Calculated properties

| Compound | Space group | Method | Result |
|---|---|---|---|
| Sb2Te2SeS | P-1 | GGA-PBEsol | volume of the unit cell 343.6 Å³; number of atoms in the cell 12; volume per atom 28.64 Å³ |
| Ba-Sr-Pt-Pb compound BaSrPt2Pb6 | Amm2 | HSE | volume of the unit cell (20 atoms) 590.6 Å³; volume per atom 29.53 Å³ |
| KNaSmNbO5 | P4/nmm | GGA-PBEsol | volume of the unit cell (18 atoms) 262.7 Å³ |
| AcAs2O6Cl | C2/c | r²SCAN | volume of the unit cell 757.6 Å³; number of atoms in the cell 40; volume per atom 18.94 Å³ |